Calculated properties

formula, symmetry, case, functional, ω at 50% κph accumulation [cm⁻¹], ω at 90% κph accumulation [cm⁻¹]
AgCsTeS3, No. 14, for T = 300 K, r2SCAN+rVV10, 23, 65
wurtz-stannite CdLi2GeS4, -, for T = 300 K, r2SCAN, 33, 100
Ru2Yb2O7 pyrochlore, -, for T = 600 K, r2SCAN, 49, 216
SrLi4N2, No. 141, for T = 600 K, r2SCAN, 147, 430
Ca3Sr3As4P2, No. 189, for T = 600 K, r2SCAN+rVV10, 50, 99
CaSbAsO6, No. 163, for T = 600 K, r2SCAN, 85, 224
Mg7Ba6F26, No. 71, for T = 300 K, r2SCAN, 67, 344
Li2Si3O7, No. 57, for T = 300 K, r2SCAN, 101, 332
Fe2BaO4, No. 36, for T = 300 K, r2SCAN+U, 41, 134
ZrNF, No. 14, for T = 300 K, r2SCAN, 102, 515
PdTb2BaO5, No. 127, for T = 300 K, r2SCAN, 63, 287
AlMnNd3S7, No. 173, for T = 600 K, r2SCAN, 36, 77
Cr2Cs3Cl9, No. 194, for T = 300 K, r2SCAN+U+rVV10, 26, 62
V5Se4, No. 12, for T = 300 K, r2SCAN, 63, 138
PdFe2MgO6, No. 146, for T = 600 K, r2SCAN+U, 81, 172
FeGd3O6, No. 36, for T = 300 K, r2SCAN+U, 50, 136
Tb3ONSe2, C2/m, at 600 K, r2SCAN, 50, 159
PrPO4, P21/c, at 600 K, r2SCAN, 64, 276
Zn2P2Se6, No. 148, for T = 300 K, r2SCAN+rVV10, 31, 115
AuCuS4, No. 13, for T = 300 K, r2SCAN, 40, 75
LaLuO3, Pnma, at 300 K, r2SCAN, 48, 214
CuBaTe2O7, No. 40, for T = 300 K, r2SCAN, 54, 202
BaGa2B2O7, Cmcm, at 300 K, r2SCAN, 56, 205
ScMo2O7F, P2/c, at 300 K, r2SCAN, 77, 354